Simulation summary

At the r2SCAN meta-GGA level, hexagonal La3Rh9Sn3Si2 in P-62m shows an energy above the convex hull of 20 meV/atom, a cohesive energy (E_coh) of 5.54 eV per atom, a density of states at the Fermi energy of 0.20 per eV per atom, a Sommerfeld constant without mass enhancement of 8.0 mJ/(mol K²), a calculated density of 9.61 g/cm3 and a ΔH_f (incl. SOC) of -0.844 eV per atom.
According to r²SCAN with the coupling to phonons, tetragonal W2B in I4/m has an electronic specific heat coefficient γ calculated with r2SCAN of 6.24 mJ/(mol K²). In experiments on W2B (I4/mcm), the Sommerfeld coefficient is 5.19 mJ/(mol K²).
According to r2SCAN meta-GGA, orthorhombic Sc2CoNi in Amm2 has an energy above the convex hull of 140 meV/atom, a cohesive energy (E_coh) of 4.62 eV per atom, a density of states at the Fermi energy of 0.74 per eV per atom, a Sommerfeld constant without mass enhancement of 7.00 mJ/(mol K²) and a calculated density of 5.20 g/cm3.
According to r2SCAN meta-GGA, tetragonal Ca5Pt2Ag in I4/mcm has an energy above the convex hull of 0.0 meV/atom, a cohesive energy (E_coh) of 3.77 eV per atom, a density of states at the Fermi energy of 0.63 per eV per atom, a Sommerfeld constant without mass enhancement of 11.84 mJ/(mol K²), a calculated density of 5.36 g/cm3 and a ΔH_f (incl. SOC) of -0.666 eV per atom.
At the PBEsol+DMFT level, VFeCoIn in F-43m (remark: not the ground state) shows a Sommerfeld coefficient γ of 35.828 mJ/(mol K²).
According to r2SCAN meta-GGA, tetragonal Zr3Cu in P4/mmm has a heat capacity at constant volume (50 K) of 38.0 J/(mol K), a heat capacity at constant volume (100 K) of 73.6 J/(mol K), a heat capacity at constant volume (200 K) of 92.0 J/(mol K), a heat capacity at constant volume (298 K) of 96.0 J/(mol K), a heat capacity at constant volume (600 K) of 98.8 J/(mol K) and a heat capacity at constant volume (1000 K) of 99.6 J/(mol K).
According to r2SCAN meta-GGA, monoclinic La2PtZn in P21/m has an energy above the convex hull of 24 meV/atom, a cohesive energy (E_coh) of 4.54 eV per atom, a density of states at the Fermi energy of 0.69 per eV per atom, a Sommerfeld constant without mass enhancement of 6.56 mJ/(mol K²), a calculated density of 8.47 g/cm3 and a ΔH_f (incl. SOC) of -0.782 eV per atom.
At the PBEsol+DMFT level, NiSn4 in I4/mmm shows a Sommerfeld coefficient γ of 6.045 mJ/(mol K²).
At the r2SCAN meta-GGA level, monoclinic Sr3Pd4In2 in C2/m shows an energy above the convex hull of 11 meV/atom, a cohesive energy (E_coh) of 3.65 eV per atom, a density of states at the Fermi energy of 0.48 per eV per atom, a Sommerfeld constant without mass enhancement of 10.17 mJ/(mol K²) and a calculated density of 6.74 g/cm3.
According to r2SCAN meta-GGA, VMo2Si6 in C222 has an energy above the convex hull of 20 meV/atom, a cohesive energy (E_coh) of 5.33 eV per atom, a density of states at the Fermi energy of 0.25 per eV per atom, a Sommerfeld constant without mass enhancement of 5.22 mJ/(mol K²) and a calculated density of 5.82 g/cm3.
At the r2SCAN meta-GGA level, CaY5Rh6 in Immm shows an energy above the convex hull of 0.0 meV/atom, a cohesive energy (E_coh) of 5.41 eV per atom, a density of states at the Fermi energy of 0.36 per eV per atom, a Sommerfeld constant without mass enhancement of 10.3 mJ/(mol K²) and a calculated density of 7.69 g/cm3.
At the r2SCAN meta-GGA level, orthorhombic Mg2VN3 in Cmc21 shows an entropy of lattice vibrations at 50 K of 3.0 J/(mol K), an entropy of lattice vibrations at 100 K of 15.0 J/(mol K), an entropy of lattice vibrations at 200 K of 51.0 J/(mol K), an entropy of lattice vibrations at 298 K of 87.0 J/(mol K), an entropy of lattice vibrations at 600 K of 172.2 J/(mol K) and an entropy of lattice vibrations at 1000 K of 243.6 J/(mol K).